Computed values

crystal & space group & method & result & observed \\
\hline
Ag$_{4}$BaTe$_{3}$ & P4/mmm & r2SCAN+rVV10, harmonic, at constant volume & molar heat capacity at constant volume at 298 K (harmonic, r²SCAN) 196.8 J/(mol K) & - \\
VO2(M1) (VO2) & P21/c & r2SCAN+U & heat capacity C$_{v}$ at 50 K 4.5 J/(mol K); heat capacity C$_{v}$ at 100 K 18.3 J/(mol K); heat capacity C$_{v}$ at 200 K 42.6 J/(mol K); heat capacity C$_{v}$ at 298 K 55.8 J/(mol K); heat capacity C$_{v}$ at 600 K 69.0 J/(mol K); heat capacity C$_{v}$ at 1000 K 72.6 J/(mol K) & heat capacity = 14.2 cal/(mol K) (298 K) \\
PtRhMoW & Pmmm & PBEsol+DMFT & coefficient of the T-linear term in the electronic heat capacity 7.668 mJ/(mol K²) & - \\
Sr2CuAl7 & P-4m2 & r²SCAN & energy above hull (E$_{hull}$) 43 meV per atom; energy of cohesion 3.51 eV atom⁻¹; DOS at the Fermi level 0.26 per eV per atom; unrenormalised electronic heat capacity coefficient 6.2 mJ/(mol K²); theoretical density 3.33 g/cm^3 & - \\
LiAc2Pt4Si3 & P-4m2 & r²SCAN & energy above hull (E$_{hull}$) 0.0 meV per atom; energy of cohesion 5.62 eV atom⁻¹; DOS at the Fermi level 0.50 per eV per atom; unrenormalised electronic heat capacity coefficient 11.8 mJ/(mol K²); theoretical density 11.5 g/cm^3; DFT+SOC formation energy -1.071 eV atom⁻¹ & - \\
Ga$_{4}$Co$_{2}$FeMn & C2/m & r²SCAN & energy above hull (E$_{hull}$) 92 meV per atom; energy of cohesion 3.71 eV atom⁻¹; DOS at the Fermi level 0.30 per eV per atom; unrenormalised electronic heat capacity coefficient 5.60 mJ/(mol K²); theoretical density 8.24 g/cm^3 & - \\
Sc2Ni9Zn & P4/mmm & r²SCAN & energy above hull (E$_{hull}$) 52 meV per atom; energy of cohesion 4.56 eV atom⁻¹; DOS at the Fermi level 0.63 per eV per atom; unrenormalised electronic heat capacity coefficient 17.8 mJ/(mol K²); theoretical density 7.92 g/cm^3 & - \\
Ga$_{3}$Zn$_{2}$Cu$_{4}$ & C2/m & r²SCAN & energy above hull (E$_{hull}$) 120 meV per atom; energy of cohesion 3.01 eV atom⁻¹; DOS at the Fermi level 0.27 per eV per atom; unrenormalised electronic heat capacity coefficient 5.67 mJ/(mol K²); theoretical density 7.68 g/cm^3 & - \\
PdLaCaSi$_{3}$ & Fmmm & r²SCAN & energy above hull (E$_{hull}$) 0.0 meV per atom; energy of cohesion 4.90 eV atom⁻¹; DOS at the Fermi level 0.19 per eV per atom; unrenormalised electronic heat capacity coefficient 2.64 mJ/(mol K²); theoretical density 4.77 g/cm^3 & - \\
Au5Sn with Cu on 4 of 20 Au sites & - & r²SCAN & volume change vs. the unreacted elements -3.98 %; formation enthalpy -0.0268 eV/atom; energy above competing phases 0.056 eV/atom & - \\
zircon-type ScPO4 & I41/amd & r²SCAN & vibrational entropy S$_{vib}$ at T = 50 K 1.8 J/(mol K); vibrational entropy S$_{vib}$ at T = 100 K 13.8 J/(mol K); vibrational entropy S$_{vib}$ at T = 200 K 49.2 J/(mol K); vibrational entropy S$_{vib}$ at T = 298 K 82.8 J/(mol K); vibrational entropy S$_{vib}$ at T = 600 K 162.6 J/(mol K); vibrational entropy S$_{vib}$ at T = 1000 K 232.2 J/(mol K) & - \\
Hg$_{2}$TeS & I$\bar{4}$2d & r2SCAN+rVV10 & energy above hull (E$_{hull}$) 35 meV per atom; energy of cohesion 1.93 eV atom⁻¹; DOS at the Fermi level 0.004 per eV per atom; unrenormalised electronic heat capacity coefficient 0.04 mJ/(mol K²); theoretical density 7.80 g/cm^3; DFT+SOC formation energy -0.181 eV atom⁻¹ & - \\